CaO2(001) [I4/mmm]/CuCl(100) [F-43m] heterointerface
functional: r²SCAN+rVV10 with HSE06 band edges
valence-band edge of CaO2 above that of CuCl: -2.04 eV
conduction-band edge of CaO2 above that of CuCl: 0.709 eV

Pnma LaYO3(001) on F-43m ScNiSb(110)
functional: r²SCAN+rVV10 with HSE06 band edges
valence-band edge of LaYO3 above that of ScNiSb: -3.04 eV
conduction-band edge of LaYO3 above that of ScNiSb: 2.95 eV

Lu2SiO5(11-1) [C2/c]/SnSe(111) [Cmcm] heterointerface
functional: r²SCAN+rVV10 with HSE06 band edges
valence-band edge of Lu2SiO5 above that of SnSe: -3.51 eV
conduction-band edge of Lu2SiO5 above that of SnSe: 2.51 eV

CuAlO2(10-10) [P63/mmc]/Si(100) [Fd-3m] heterointerface, lattice match 2
functional: r²SCAN+rVV10 with HSE06 band edges
valence-band edge of CuAlO2 above that of Si: -1.82 eV
conduction-band edge of CuAlO2 above that of Si: 0.563 eV